Computed values

r2SCAN gives CaBe2Ge2-type YIr₂Si₂ a 4d-projected local density of states at the Fermi level per eV per yttrium atom of 0.64, a 5d-projected local density of states at the Fermi level per eV per iridium atom of 0.35 and a 3p-projected local density of states at the Fermi level per eV per silicon atom of 0.31.
r2SCAN gives FrRhF₆ (francium rhodium fluoride) [No. 148] a net spin moment of 0.00 μB/atom.
r2SCAN gives FeNi4Cu [Pmmm] an intraband plasma frequency of 6.06 eV, an RMS Fermi velocity of 3.58 ×10⁵ m/s, a resistivity–mean free path product (ρλ) of 7.30 ×10⁻¹⁶ Ω m², a lowest Drude plasma frequency of 5.63 eV, a plasma frequency along the direction where it is highest of 6.81 eV and an electrical resistivity times electron mean free path (ρ·λ) for transport along the best axis of 4.64 ×10⁻¹⁶ Ω m².
r2SCAN gives intermetallic V₂MoNi [No. 123] a formation energy of -0.09 eV atom⁻¹.
r2SCAN gives Na₂S₅ (sodium sulfide) [No. 62] an average on-site force constant of Na of 30 N/m and an average on-site force constant of S of 137 N/m.
r2SCAN gives HoTaO₄ (holmium tantalum oxide) [No. 15] a hole Fröhlich coupling constant of 4.00, an E_bind of the hole polaron of 287 meV and an effective LO phonon energy ħω_LO of 68 meV.
r2SCAN+rVV10 gives PbGe2I6 [R-3m] a formation energy of -0.44 eV atom⁻¹.
r2SCAN gives spinel CuRh2S4 [Fd-3m] a mean atoms-in-molecules (AIM) charge on Cu of 0.61 e, a mean atoms-in-molecules (AIM) charge on Rh of 0.63 e and a mean atoms-in-molecules (AIM) charge on S of -0.47 e.
r2SCAN with spin–orbit coupling predicts that holes in RbAuO2 [Cmcm] has a peak thermoelectric power factor per relaxation time at 300 K of 21 ×10¹⁰ W/(m K² s), a peak thermoelectric power factor per relaxation time at 600 K of 42 ×10¹⁰ W/(m K² s) and a peak thermoelectric power factor per relaxation time at 900 K of 52 ×10¹⁰ W/(m K² s).
r2SCAN+rVV10 with HSE06 band edges gives a film of Sb₂Se₃ (100) on ZnIn₂Se₄ (100) a barrier height for holes going from Sb₂Se₃ to ZnIn₂Se₄ of 1.30 eV and a barrier height for electrons going from ZnIn₂Se₄ to Sb₂Se₃ of 0.82 eV.
HSE06+D3(BJ) predicts that ordered In₀.₇₅Ga₀.₂₅Se₀.₅S₀.₅ [No. 8] (under 1.5 GPa) has a minimum optical phonon frequency ω_min at the Γ point (imaginary modes negative) of 52.52 cm⁻¹.
r2SCAN and r2SCAN+rVV10 gives YSbSe₃ [No. 11] an electronic contribution to the dielectric constant of 8.58, an ε_0 − ε_∞ of 9.89, a RI of 2.93, an optical birefringence of 0.610, a sub-bandgap reflectance of 0.241 and an electronic polarizability volume of 24.3 Å³ per formula unit.
r2SCAN+rVV10 with HSE06 band edges predicts that iron incorporated on the palladium sublattice in PdSeO₃ [No. 12] has a FWHM at 300 K of the luminescence from electron capture by a centre of charge +1 of 0.28 eV.
r2SCAN gives Ra2BiScO6 [Fm-3m] a density of states effective mass for electrons of 1.3 m0, an effective density of states for electrons at T = 300 K of 3.6e+19 per cm³, a splitting between the lowest and second-lowest conduction bands of 3.07 eV, an effective mass of a hole (m*_h) of 2.2 m0, a DOS effective mass m*_DOS (holes) of 9.4 m0 and a valence-band effective DOS at 300 K of 7.2e+20 per cm³.
r2SCAN+D3(BJ) gives a 2D sheet of Hf₂ZrTaS₈ (hafnium zirconium tantalum sulfide) [No. 12] (2 ML) a cleaving energy of 0.39 J m⁻².
r2SCAN predicts that HfCu2Au8 [C2/m] has a bare Drude plasma energy of 4.26 eV, a minimum unscreened plasma energy over polarizations of 3.88 eV, a quasi-static Q_LSPR (−ε_1/ε_2) at 633 nm of 0.46, an α_s (opaque sample) of 36 %, a visible light transmittance of a 10 nm film of 24 % and a bandwidth of hyperbolic dispersion of 0.00 eV.